Computed values

1. 6H-CdI<sub>2</sub> in P-3m1, temperature: 300 K: r2SCAN+rVV10 median phonon group velocity (heat-carrying modes, κ<sub>max</sub> direction) 1.2 km/s, median τ of heat-carrying phonons along the κ<sub>max</sub> direction 6.0 ps
2. DyBi2O4Cl in P4/mmm, at 600 K: r²SCAN median phonon group velocity (heat-carrying modes, κ<sub>max</sub> direction) 2.0 km/s, median τ of heat-carrying phonons along the κ<sub>max</sub> direction 5.2 ps
3. CoSF in P2/m, temperature: 600 K: r²SCAN median speed of heat-carrying phonons along the lowest-κ direction 2.0 km/s, median relaxation time of heat-carrying phonons along the lowest-κ direction 2.8 ps
4. Sr<sub>2</sub>Ag(BO<sub>3</sub>)<sub>2</sub> in C2/m, temperature: 600 K: r²SCAN median phonon group velocity (heat-carrying modes, κ<sub>max</sub> direction) 2.2 km/s, median τ of heat-carrying phonons along the κ<sub>max</sub> direction 0.83 ps
5. BaNb4O6 in P4/mmm, at 300 K: r²SCAN median speed of heat-carrying phonons along the lowest-κ direction 2.2 km/s, median relaxation time of heat-carrying phonons along the lowest-κ direction 19 ps
6. NdP<sub>5</sub> in P2<sub>1</sub>/m, temperature: 300 K: r²SCAN median phonon group velocity (heat-carrying modes, κ<sub>max</sub> direction) 2.2 km/s, median τ of heat-carrying phonons along the κ<sub>max</sub> direction 17 ps
7. BiScTe<sub>3</sub> in R3m, temperature: 300 K: r2SCAN+rVV10 median phonon group velocity (heat-carrying modes, κ<sub>max</sub> direction) 1.1 km/s, median τ of heat-carrying phonons along the κ<sub>max</sub> direction 18 ps
8. alpha-EuB<sub>2</sub>O<sub>4</sub>, temperature: 300 K: r²SCAN median phonon group velocity (heat-carrying modes, κ<sub>max</sub> direction) 4.6 km/s, median τ of heat-carrying phonons along the κ<sub>max</sub> direction 1.1 ps